r2SCAN run on U2Ga3Al (P-6m2) finished: CIE 1976 a,b chroma = 3, CIE L* = 77, a* value = 2, b* = 3, lowest principal plasma energy = 1.98 eV, intermediate principal plasma energy normalized to the largest = 0.73